Calculated properties

SrIr3Zn2 (space group P6/mmm) was studied in SevenNet-0 (machine-learned potential), where its volume of the unit cell equals 108.5 Å³, its number of formula units Z equals 1 and its volume per atom equals 18.09 Å³.
Rb6Mo2O9 (space group Fm-3m) was studied in r2SCAN, where its cell volume V (Z = 4) equals 1586 Å³.
Within PET-OMAD-S (machine-learned potential), face-centered cubic Al is found to have a conventional cell volume of 64.72 Å³ and a number of atoms in the cell of 4.
Within WC, Ga4PAs2Sb (space group I-42m) is found to have a unit-cell volume of 382.0 Å³ and a number of formula units Z of 2.
Within PET-OMat-S (machine-learned potential), SnSi7C8 (space group P3m1) is found to have a cell volume V of 178.8 Å³ and a number of formula units Z of 1.
Within PBEsol, CdO (space group Fm-3m) is found to have a cell volume V (Z = 4) of 104.3 Å³.
NiSi2 (space group Fm-3m) was studied in r2SCAN+rVV10, where its conventional cell volume equals 155.2 Å³ and its number of atoms in the cell equals 12.
Within r2SCAN, Mg2Ir (space group Pnma) is found to have a unit cell volume (12 atoms) of 195.2 Å³.
Within r2SCAN, Sc2IrO5 (space group C2/c) is found to have a volume of the unit cell (Z = 4) of 356.8 Å³.
Within r2SCAN, Li3SbS4 (space group I-42m) is found to have a unit cell volume of 348.6 Å³, a number of formula units Z of 2 and a volume per atom of 21.79 Å³.
Nb3Mn (space group Cmmm) was studied in r2SCAN+rVV10, where its unit-cell volume (Z = 2) equals 128.5 Å³.
chalcopyrite CdSiP2 was studied in BEEF-vdW, where its conventional cell volume (16 atoms) equals 349.4 Å³.